Calculated properties

We ran DFT (r2SCAN) on Zr3Pd2Zn intermetallic in P4mm and found that its number of interstitial electrons per formula unit is 0.24. We ran r2SCAN+U shifted to the HSE06 gap on Fe13O15 (iron oxide) in P-1 and found that its computed onset energy in excess of the band gap Eg is 0.07 eV, its photon energy hν at the 10 per micron onset of direct absorption is 2.08 eV and its ideal solar cell efficiency for a 0.5 μm thick absorber with direct absorption only is 19.5 %.